{"formula": "Cu2CdSiSe4", "sg": "P-42m", "xc": "r²SCAN", "unit cell volume [Å³]": 180.1, "number of atoms in the cell": 8, "volume per atom [Å³]": 22.51}
{"formula": "MgAg2SiTe4", "sg": "I-4", "xc": "GGA-PBEsol", "unit cell volume (16 atoms) [Å³]": 485.8}
{"formula": "Al₅AgS₈", "sg": "F4̄3m, #216", "xc": "LDA", "volume of the conventional unit cell [Å³]": 999.2, "number of atoms in the cell": 56, "volume per atom [Å³]": 17.84}
{"formula": "MgZn₅S₃Te₃", "sg": "P3m1, #156", "xc": "PET-OMAD-S+D3(BJ) (machine-learned potential)", "cell volume [Å³]": 279.1, "number of formula units Z": 1, "volume per atom [Å³]": 23.26}
{"formula": "Cd₄Cu₄As₃P", "sg": "I4mm, #107", "xc": "PET-OMAD-S (machine-learned potential)", "cell volume V [Å³]": 409.6, "number of atoms in the cell": 24}
{"formula": "KGaSe₂", "sg": "I4/mcm, #140", "xc": "GGA-PBE", "cell volume (16 atoms) [Å³]": 440.3, "volume per atom [Å³]": 27.52}
{"formula": "Hf₃TiS₃Se₅", "sg": "Pm, #6", "xc": "r2SCAN+rVV10", "volume of the conventional unit cell [Å³]": 281.5, "number of formula units Z": 1, "volume per atom [Å³]": 23.46}
{"formula": "CaNi3In2", "sg": "P6/mmm", "xc": "r²SCAN", "cell volume (18 atoms) [Å³]": 312.8}
{"formula": "SrMgAg₂In₂", "sg": "C2/m, #12", "xc": "PET-MAD-S 1.6 (machine-learned potential)", "cell volume [Å³]": 294.9, "number of formula units Z": 2}
{"formula": "HfTi₂VN₄", "sg": "P3m1, #156", "xc": "GGA-PBEsol", "conventional cell volume [Å³]": 76.75, "number of atoms in the cell": 8, "volume per atom [Å³]": 9.594}
{"formula": "ordered AlP₀.₅Sb₀.₅", "sg": "P3m1, #156", "xc": "WC", "volume of the conventional unit cell [Å³]": 99.59, "number of atoms in the cell": 4}
{"formula": "MgCdZnO₃", "sg": "P3m1, #156", "xc": "PBEsol+D3", "unit cell volume (6 atoms) [Å³]": 79.09}
{"formula": "Pb₂SnTiO₆", "sg": "Fm3̄m, #225", "xc": "r2SCAN+SOC", "unit cell volume [Å³]": 513.8, "number of formula units Z": 4, "volume per atom [Å³]": 12.85}
{"formula": "MgAs₄", "sg": "P2₁/c, #14", "xc": "PET-OMat-S (machine-learned potential)", "unit cell volume [Å³]": 240.5, "number of atoms in the cell": 10}
{"formula": "Zr6ZnGa3", "sg": "Amm2", "xc": "r²SCAN", "unit-cell volume (20 atoms) [Å³]": 397.4, "volume per atom [Å³]": 19.87}
{"formula": "Ta₄RhAu₃", "sg": "I4/mmm, #139", "xc": "r²SCAN", "unit-cell volume [Å³]": 267.9, "number of atoms in the cell": 16}
{"formula": "AuIn2", "sg": "Fm-3m", "xc": "MS2", "volume of the conventional unit cell [Å³]": 274.7, "number of formula units Z": 4, "volume per atom [Å³]": 22.89}
{"formula": "KAgZn₂Cl₆", "sg": "C2/c, #15", "xc": "r2SCAN+rVV10", "volume of the conventional unit cell [Å³]": 1056, "number of formula units Z": 4}
{"formula": "zinc-blende SnGe", "xc": "AM05", "unit-cell volume [Å³]": 231.4, "number of formula units Z": 4}
{"formula": "MnAlSn", "sg": "Cmcm, #63", "xc": "r²SCAN", "cell volume [Å³]": 217.1, "number of formula units Z": 4}
{"formula": "RbBO₂", "sg": "R3̄c, #167", "xc": "BLYP", "unit cell volume (hexagonal axes) [Å³]": 1280, "number of formula units Z": 18}
{"formula": "Ti3TaNb2C6", "sg": "P2/m", "xc": "GGA-PBEsol", "volume of the conventional unit cell [Å³]": 125.7, "number of formula units Z": 1, "volume per atom [Å³]": 10.48}
{"formula": "AlBN2", "sg": "P3m1", "xc": "SevenNet-l3i5 (machine-learned potential)", "volume of the conventional unit cell (4 atoms) [Å³]": 33.39}
{"formula": "Na₂Pd₃O₄", "sg": "Immm, #71", "xc": "HSE", "unit cell volume [Å³]": 219.7, "number of atoms in the cell": 18}
{"formula": "V3O2(PO4)", "sg": "P-1", "xc": "r2SCAN+rVV10", "cell volume V (20 atoms) [Å³]": 202.4, "volume per atom [Å³]": 10.12}
{"formula": "Ge5Se4S", "sg": "C2/m", "xc": "r2SCAN+rVV10", "unit cell volume (40 atoms) [Å³]": 932.0}
{"formula": "ZnHOF", "sg": "Pmn2₁, #31", "xc": "r2SCAN+D3(BJ)-ATM", "volume of the conventional unit cell (Z = 2) [Å³]": 71.41, "volume per atom [Å³]": 8.926}
{"formula": "PbSiGe₂", "sg": "R3m, #160", "xc": "GGA-PBE", "unit cell volume (hexagonal axes, Z = 3) [Å³]": 330.0}
{"formula": "Cd₂SF₂", "sg": "P4₂/nmc, #137", "xc": "r2SCAN+rVV10", "cell volume V [Å³]": 179.0, "number of atoms in the cell": 10}
{"formula": "MgYPd₂", "sg": "P4/mmm, #123", "xc": "r²SCAN", "volume of the unit cell (4 atoms) [Å³]": 74.74}
{"formula": "Ba₂FeVO₆", "sg": "Pmm2, #25", "xc": "GGA-PBEsol", "volume of the unit cell (10 atoms) [Å³]": 124.3}
{"formula": "MgZn2O3", "sg": "P63mc", "xc": "PET-MAD-S 1.6 (machine-learned potential)", "unit cell volume [Å³]": 141.6, "number of formula units Z": 2}